{"compound": "Ga5NAs4", "space_group": "R3m", "method": "r2SCAN", "cell volume (hexagonal axes, Z = 3) [Å³]": 612.5}
{"compound": "Ni3Cd4", "space_group": "R-3m", "method": "PBEsol", "cell volume (hexagonal axes, Z = 3) [Å³]": 369.9, "volume per atom [Å³]": 17.61}
{"compound": "LaNbO", "space_group": "P-1", "method": "r2SCAN", "cell volume (Z = 26) [Å³]": 1375}
{"compound": "LiSn2As2", "space_group": "R-3m", "method": "MS2", "cell volume (hexagonal axes) [Å³]": 350.4, "number of atoms in the cell": 15}
{"compound": "wurtzite SiC", "method": "PET-OMAD-S (machine-learned potential)", "cell volume [Å³]": 41.42, "number of atoms in the cell": 4}
{"compound": "ScGe2SbTe5", "space_group": "P3m1", "method": "rev-vdW-DF2", "cell volume [Å³]": 262.3, "number of atoms in the cell": 9}
{"compound": "MgSnO3", "space_group": "R32", "method": "PBE", "cell volume (hexagonal axes, Z = 6) [Å³]": 348.6}
{"compound": "Ag2AuNTe4", "space_group": "P-421m", "method": "r2SCAN", "cell volume (Z = 2) [Å³]": 429.8}
{"compound": "Ba2CoAgC", "space_group": "P4/mmm", "method": "PBEsol", "cell volume [Å³]": 119.5, "number of formula units Z": 1, "volume per atom [Å³]": 23.89}
{"compound": "full-Heusler VRu2Ga", "method": "PET-MAD-S 1.6 (machine-learned potential)", "cell volume [Å³]": 213.9, "number of atoms in the cell": 16}
{"compound": "Lu3Fe5O12", "space_group": "Ia-3d", "method": "r²SCAN+U", "cell volume (Z = 8) [Å³]": 1851}
{"compound": "antifluorite Na2Se", "method": "PBEsol", "cell volume (Z = 4) [Å³]": 310.4}
{"compound": "PtAuSb2", "space_group": "P-3m1", "method": "rMS-RPBEl", "cell volume (Z = 1) [Å³]": 88.55}
{"compound": "LuZnPO", "space_group": "R-3m", "method": "MACE-MPA-0 (machine-learned potential)", "cell volume (hexagonal axes, Z = 6) [Å³]": 384.3}
{"compound": "Sc2InZrN2", "space_group": "P63/mmc", "method": "r2SCAN", "cell volume (Z = 2) [Å³]": 184.0}
{"compound": "ZrCo6Ge6", "space_group": "Immm", "method": "r2SCAN", "cell volume (Z = 2) [Å³]": 335.7}
{"compound": "LiNbRhTl", "space_group": "F-43m", "method": "MS0", "cell volume (Z = 4) [Å³]": 252.4}
{"compound": "MgCd2Sc6In3", "space_group": "C2/m", "method": "HSE06", "cell volume [Å³]": 534.3, "number of formula units Z": 2, "volume per atom [Å³]": 22.26}
{"compound": "Ni3Au2AgSn2", "space_group": "Amm2", "method": "r2SCAN", "cell volume (Z = 2) [Å³]": 255.5}
{"compound": "HfFeIrGa", "space_group": "F-43m", "method": "PET-OMat-S (machine-learned potential)", "cell volume (16 atoms) [Å³]": 237.1, "volume per atom [Å³]": 14.82}
{"compound": "CsCu2F4", "space_group": "C2/c", "method": "r²SCAN+U", "cell volume [Å³]": 472.1, "number of atoms in the cell": 28, "volume per atom [Å³]": 16.86}
{"compound": "Ga3AlN4", "space_group": "Pm", "method": "PBEsol", "cell volume [Å³]": 89.09, "number of formula units Z": 1}
{"compound": "HfTi3N4", "space_group": "Pm-3m", "method": "PET-OMAD-S (machine-learned potential)", "cell volume [Å³]": 79.22, "number of formula units Z": 1}
{"compound": "Ti4MoB2HTe", "space_group": "C2/m", "method": "r2SCAN", "cell volume (36 atoms) [Å³]": 450.7}